Compound, Space group, Case, Theory, Result
Be4TeO7, F-43m, at 600 K, r2SCAN, third-order force as a percentage of the second-order force for classical thermal displacements 18; percent 4-phonon contribution to τ⁻¹ of heat-carrying phonons 8; coherence contribution to lattice thermal conductivity in percent 3
CaCoTeO6, "Cc, No. 9", -, r2SCAN+U, average cobalt spin moment with its induced spin polarisation included 1 μB
KLiN2H4S2O6, P21, -, r2SCAN, nearest-neighbour bond length d(N–H) 1.02 Å; nearest-neighbour bond length d(S–O) 1.45 Å; nearest-neighbour bond length d(Li–O) 1.91 Å; nearest-neighbour bond length d(K–O) 2.66 Å
cubic CsHgF3(100) with a fcc Pb(100) overlayer, -, -, r2SCAN+rVV10, shortest nearest-neighbor distance across the interface 2.17 Å; interface dipole potential step ΔV -0.87 eV
Ca2Pd3AgSb4, P-4m2, "neutral Ca-on-Pd antisite (5-fold site), 30-atom cell, from the pure elements", PBEsol, defect formation enthalpy ΔH_f 1.3 eV
La2RhAl, "Amm2, No. 38", -, r2SCAN, La 5d PDOS at E_F (states/eV/La atom) 0.94; La 4f PDOS at E_F (states/eV/La atom) 0.085; Rh 4d PDOS at E_F (states/eV/Rh atom) 0.29; Al 3p PDOS at E_F (states/eV/Al atom) 0.51
Ra2SrSe3, "P-3m1, No. 164", "point defect N_Se, 1b (0, 0, 0.5)", r2SCAN+rVV10 with HSE06 band edges, 0–0 transition energy for hole capture starting from charge state -1 1.86 eV; E_rel (h⁺ capture at q = -1) 0.61 eV; avg. phonon energy (h⁺ capture at q = -1) 12 meV; Huang–Rhys factor (lower bound) for hole capture in the -1 charge state 51.7; PL peak position for radiative hole capture by the -1 charge state 1.25 eV
Ca2MnWO6, "R3, No. 146", temperature: 600 K, r2SCAN+U, median mean free path of heat carriers 12 nm; median speed of heat-carrying phonons 3.0 km s⁻¹; τ_median of heat-conducting phonons 3.8 ps